* Ca-Cu-Sn compound Ca3Cu8Sn4 in No. 186: r2SCAN energy above the convex hull 5 meV/atom, E_coh 3.67 eV atom⁻¹, density of states at the Fermi level 0.37 per eV per atom, Sommerfeld constant without mass enhancement 13.1 mJ/(mol K²), mass density 6.67 g cm⁻³, DFT+SOC formation energy -0.309 eV atom⁻¹
* LaIr2SnSb in P4/nmm: r2SCAN energy above the convex hull 27 meV/atom, E_coh 5.51 eV atom⁻¹, density of states at the Fermi level 0.38 per eV per atom, Sommerfeld constant without mass enhancement 4.45 mJ/(mol K²), mass density 11.54 g cm⁻³, DFT+SOC formation energy -0.694 eV atom⁻¹
* AsP3 in Cm: r²SCAN+rVV10 phonon entropy Sph(50 K) 13.2 J/(mol K), phonon entropy Sph(100 K) 36.0 J/(mol K), phonon entropy Sph(200 K) 77.6 J/(mol K), phonon entropy Sph(298 K) 109.6 J/(mol K), phonon entropy Sph(600 K) 174.0 J/(mol K), phonon entropy Sph(1000 K) 223.6 J/(mol K)
* ScCo2Mg in Cmcm: PBEsol+DMFT Sommerfeld coefficient γ 7.860 mJ/(mol K²)